Compound; Symmetry; Case; Theory; Result
orthorhombic Na2Li3FeO4; Pnnm, orthorhombic; at 300 K; r2SCAN+U; "a-axis phonon thermal conductivity κph 2.6 W/(m·K); κph ∥ b 2.4 W/(m·K); LTC along the c-axis 2.9 W/(m·K)"
monoclinic Gd2Zr2O7; C2/m, monoclinic; at 600 K; r2SCAN meta-GGA; "a-axis phonon thermal conductivity κph 2.9 W/(m·K); κph ∥ b 2.3 W/(m·K); LTC along the c-axis 2.4 W/(m·K)"
rhombohedral AcSI; R-3m, rhombohedral; at 600 K; r2SCAN+rVV10; "lattice contribution to the thermal conductivity 1.3 W/(m·K); isotopically pure lattice thermal conductivity 1.3 W/(m·K); lattice thermal conductivity at a grain size of 100 nm 1.1 W/(m·K); lattice thermal diffusivity 1.2 mm²/s; constant-volume volumetric heat capacity ρc_v 1.08 MJ/(m³ K); anharmonic phonon linewidth as a percentage of phonon frequency (weighted by heat capacity) 2.6"
LaYV2O8; I-4m2; at 300 K; r2SCAN meta-GGA; "a-axis phonon thermal conductivity κph 5.0 W/(m·K); κph ∥ b 5.0 W/(m·K); LTC along the c-axis 6.3 W/(m·K)"
triclinic LaCuW2O8; P-1, triclinic; at 300 K; r2SCAN meta-GGA; "a-axis phonon thermal conductivity κph 1.9 W/(m·K); κph ∥ b 1.8 W/(m·K); LTC along the c-axis 1.5 W/(m·K)"
monoclinic AgZn3(CO3)4; C2, monoclinic; at 600 K; r2SCAN meta-GGA; "lattice contribution to the thermal conductivity 1.4 W/(m·K); isotopically pure lattice thermal conductivity 1.4 W/(m·K); lattice thermal conductivity at a grain size of 100 nm 1.3 W/(m·K); lattice thermal diffusivity 0.41 mm²/s; constant-volume volumetric heat capacity ρc_v 3.40 MJ/(m³ K); anharmonic phonon linewidth as a percentage of phonon frequency (weighted by heat capacity) 7.4"
orthorhombic ordered Ga0.2Al0.8P; Imm2, orthorhombic; at 300 K; r2SCAN meta-GGA; "a-axis phonon thermal conductivity κph 56 W/(m·K); κph ∥ b 33 W/(m·K); LTC along the c-axis 43 W/(m·K)"
monoclinic GdP5; P2_1/m, monoclinic; at 300 K; r2SCAN meta-GGA; "a-axis phonon thermal conductivity κph 5.4 W/(m·K); κph ∥ b 8.5 W/(m·K); LTC along the c-axis 7.4 W/(m·K)"
rhombohedral RbLuO2; R-3m, rhombohedral; at 300 K; r2SCAN meta-GGA; "lattice contribution to the thermal conductivity 9.2 W/(m·K); isotopically pure lattice thermal conductivity 9.3 W/(m·K); lattice thermal conductivity at a grain size of 100 nm 6.8 W/(m·K); lattice thermal diffusivity 4.2 mm²/s; constant-volume volumetric heat capacity ρc_v 2.22 MJ/(m³ K); anharmonic phonon linewidth as a percentage of phonon frequency (weighted by heat capacity) 1.8"
hexagonal WTe2; P-6m2, hexagonal; at 600 K; r2SCAN+rVV10; "lattice contribution to the thermal conductivity 9.5 W/(m·K); isotopically pure lattice thermal conductivity 9.6 W/(m·K); lattice thermal conductivity at a grain size of 100 nm 5.3 W/(m·K); lattice thermal diffusivity 6.1 mm²/s; constant-volume volumetric heat capacity ρc_v 1.56 MJ/(m³ K); anharmonic phonon linewidth as a percentage of phonon frequency (weighted by heat capacity) 0.80"
BiMg2FeO6; R3; at 600 K; r2SCAN+U; "a-axis phonon thermal conductivity κph 4.0 W/(m·K); κph ∥ b 4.0 W/(m·K); LTC along the c-axis 4.2 W/(m·K)"
Sc2Te3; C2/m; at 600 K; r2SCAN+rVV10; "lattice contribution to the thermal conductivity 1.9 W/(m·K); isotopically pure lattice thermal conductivity 1.9 W/(m·K); lattice thermal conductivity at a grain size of 100 nm 1.4 W/(m·K); lattice thermal diffusivity 1.4 mm²/s; constant-volume volumetric heat capacity ρc_v 1.38 MJ/(m³ K); anharmonic phonon linewidth as a percentage of phonon frequency (weighted by heat capacity) 3.6"